DFT results

PBEsol+DMFT predicts that Ni5Al (Pmmn) has a Sommerfeld constant of 38.370 mJ/(mol K²).
PBEsol, harmonic gives Ta4N5 (I4/m) an edge ratio ν_high/ν_low of the lowest-frequency vibrational band gap calculated with PBEsol (1 if no gap opens) of 1.6, a ZPE (PBEsol) of 69.8 meV per atom and a vibrational entropy at 298 K (PBEsol) of 178.2 J/(mol K).
DFT (r2SCAN) gives TiCrIr2B2 (P-62m) a hull distance of 46 meV per atom, a crystal binding energy relative to isolated atoms of 6.46 eV/atom, a density of states at the Fermi energy of 0.31 per eV per atom, a band value of the electronic specific heat coefficient of 4.38 mJ/(mol K²), a density of 12.41 g cm⁻³ and a spin-orbit-corrected formation energy per atom of -0.658 eV/atom.
PBEsol+DMFT predicts that SrV2Al9 (P6/mmm) has a Sommerfeld constant of 20.52 mJ/(mol K²).
DFT (r2SCAN) gives V2Fe2Co2GeSi (P-4m2) a hull distance of 88 meV per atom, a crystal binding energy relative to isolated atoms of 4.88 eV/atom, a density of states at the Fermi energy of 0.30 per eV per atom, a band value of the electronic specific heat coefficient of 5.60 mJ/(mol K²) and a density of 7.90 g cm⁻³.
DFT (r2SCAN) predicts that Cr2Rh5 (C2/c) has a hull distance of 46 meV per atom, a crystal binding energy relative to isolated atoms of 4.99 eV/atom, a density of states at the Fermi energy of 1.08 per eV per atom, a band value of the electronic specific heat coefficient of 17.78 mJ/(mol K²) and a density of 10.83 g cm⁻³.
PBEsol+DMFT predicts that Mn3Pt (P4mm) (remark: not the ground state) has a Sommerfeld constant of 69.76 mJ/(mol K²).
DFT (r2SCAN) predicts that ordered Sr0.5Ca0.5CuZn (P-3m1) has a hull distance of 35 meV per atom, a crystal binding energy relative to isolated atoms of 2.60 eV/atom, a density of states at the Fermi energy of 0.51 per eV per atom, a band value of the electronic specific heat coefficient of 3.60 mJ/(mol K²) and a density of 4.85 g cm⁻³.
r2SCAN, harmonic gives ThNi2Ir3 (P6/mmm) an upper edge divided by lower edge of the lowest-frequency gap in the r2SCAN phonon spectrum (set to 1 without a gap) of 1.22, a zero-point energy E_ZP from r2SCAN phonons of 27.8 meV per atom and a DFT (r2SCAN) vibrational entropy at T = 298 K of 222.6 J/(mol K).
PBEsol+DMFT gives RuSn2 (I4/mcm) (-2% biaxial strain parallel to (110)) a Sommerfeld constant of 5.496 mJ/(mol K²).
DFT (r2SCAN) predicts that Na4Mn3ZrSe8 (R-3m) has a hull distance of 17 meV per atom, a crystal binding energy relative to isolated atoms of 3.68 eV/atom, a density of states at the Fermi energy of 0.41 per eV per atom, a band value of the electronic specific heat coefficient of 15.5 mJ/(mol K²) and a density of 4.58 g cm⁻³.
DFT (r2SCAN) predicts that B20 CrSi has a constant-pressure heat capacity at 300 K of 44.0 J/(mol K), a gravimetric heat capacity (T = 300 K) of 0.549 J/(g K) and an electronic specific heat C_el of 0.6 J/(mol K). In the lab, CrSi (P213) shows a heat capacity of 45.2 J/(mol K) (B20, 298 K).
r2SCAN+U predicts that Ca2NiVO6 (P2_1/m) has a hull distance of 102 meV per atom, a density of states at the Fermi energy of 0.15 per eV per atom, a band value of the electronic specific heat coefficient of 3.6 mJ/(mol K²) and a density of 4.49 g cm⁻³.
PBEsol+DMFT gives BaIr2Ni (R3m) a Sommerfeld constant of 1.908 mJ/(mol K²).
PBEsol+DMFT predicts that CrRu5 (Cmmm) has a Sommerfeld constant of 22.416 mJ/(mol K²).
PBEsol+DMFT predicts that Hf2MoSiC4 (P3m1) has a Sommerfeld constant of 5.240 mJ/(mol K²).
PBEsol+DMFT gives ordered Zr0.5Ti0.5As (P6_3mc) a Sommerfeld constant of 2.234 mJ/(mol K²).
DFT (r2SCAN) gives TaRuCu2 (I4/mmm) a hull distance of 100 meV per atom, a crystal binding energy relative to isolated atoms of 5.62 eV/atom, a density of states at the Fermi energy of 0.41 per eV per atom, a band value of the electronic specific heat coefficient of 3.92 mJ/(mol K²), a density of 12.56 g cm⁻³ and a spin-orbit-corrected formation energy per atom of -0.116 eV/atom.
PBEsol+DMFT gives NiSe (P6_3/m) a Sommerfeld constant of 3.610 mJ/(mol K²).
DFT (r2SCAN) predicts that Pd2AuGa4 (C2/m) has a hull distance of 71 meV per atom, a crystal binding energy relative to isolated atoms of 3.68 eV/atom, a density of states at the Fermi energy of 0.32 per eV per atom, a band value of the electronic specific heat coefficient of 5.32 mJ/(mol K²), a density of 9.46 g cm⁻³ and a spin-orbit-corrected formation energy per atom of -0.404 eV/atom.
DFT (r2SCAN) predicts that HfTa2Mo (Immm) has a hull distance of 58 meV per atom, a crystal binding energy relative to isolated atoms of 7.04 eV/atom, a density of states at the Fermi energy of 0.94 per eV per atom, a band value of the electronic specific heat coefficient of 8.88 mJ/(mol K²), a density of 14.47 g cm⁻³ and a spin-orbit-corrected formation energy per atom of -0.065 eV/atom.
PBEsol+DMFT predicts that the (010) surface of HfTa5Mn6 (Cmmm) (12.9 Å film) has a Sommerfeld constant of 53.42 mJ/(mol K²).
PBEsol+DMFT predicts that YCr2Si2 (I4/mmm) (+2% biaxial strain in the (001) plane, other dimensions held) has a Sommerfeld constant of 78.35 mJ/(mol K²).
r2SCAN+rVV10 predicts that Rh3Au2Bi8 (Cmmm) has a hull distance of 141 meV per atom, a crystal binding energy relative to isolated atoms of 3.52 eV/atom, a density of states at the Fermi energy of 0.53 per eV per atom, a band value of the electronic specific heat coefficient of 16.2 mJ/(mol K²), a density of 12.15 g cm⁻³ and a spin-orbit-corrected formation energy per atom of 0.047 eV/atom.
DFT (r2SCAN) predicts that Ba8Ga2Ge (C2/m) has a hull distance of 38 meV per atom, a crystal binding energy relative to isolated atoms of 2.67 eV/atom, a density of states at the Fermi energy of 0.48 per eV per atom, a band value of the electronic specific heat coefficient of 12.4 mJ/(mol K²) and a density of 4.58 g cm⁻³.
PBEsol+DMFT predicts that Ti4CoNi3 (Cm) has a Sommerfeld constant of 18.304 mJ/(mol K²).
r2SCAN+rVV10 predicts that ZnSnSb2 (I-42d) has a molar heat capacity at constant volume at 50 K of 42.0 J/(mol K), a molar heat capacity at constant volume at 100 K of 73.6 J/(mol K), a molar heat capacity at constant volume at 200 K of 91.6 J/(mol K), a molar heat capacity at constant volume at 298 K of 96.0 J/(mol K), a molar heat capacity at constant volume at 600 K of 98.8 J/(mol K) and a molar heat capacity at constant volume at 1000 K of 99.6 J/(mol K).
DFT (r2SCAN) predicts that Ca9Sn3N2 (P-3m1) has a S_vib(50 K) of 52 J/(mol K), a S_vib(100 K) of 164 J/(mol K), a S_vib(200 K) of 344 J/(mol K), a S_vib(298 K) of 468 J/(mol K), a S_vib(600 K) of 701 J/(mol K) and a S_vib(1000 K) of 878 J/(mol K).
DFT (r2SCAN) gives Pd2In with Au on 6 of 16 Pd sites and Zn on 4 of 8 In sites a relative volume of formation of -6.98 %, a Δ_fH of -0.437 eV/atom and an energy above competing phases of 0.0079 eV/atom.
r2SCAN+rVV10 predicts that BaTeSe3 (P2_1/c) has a hull distance of 32 meV per atom, a crystal binding energy relative to isolated atoms of 3.57 eV/atom, a density of states at the Fermi energy of 0.17 per eV per atom, a band value of the electronic specific heat coefficient of 2.00 mJ/(mol K²), a density of 5.53 g cm⁻³ and a spin-orbit-corrected formation energy per atom of -0.999 eV/atom.
PET-MAD, harmonic, on a structure that the potential relaxed and DFT didn't gives ScGaO2 (P21/c) a MLIP ratio of the top to the bottom of the first phonon gap (1 if gapless) of 1, a MLIP zero-point energy E_ZPE of 60.9 meV per atom and a vibrational entropy at 298 K from a machine-learning potential of 82.8 J/(mol K).
r2SCAN+rVV10 predicts that a-Si-H-C (34 at.% H and 10 at.% C, balance Si, 2.097 g/cc) (remark: a learned potential made the glass; the alloy has partly unmixed) has a S_vib(300 K) of 1.79 k_B per atom and a ZPE of 139 meV per atom.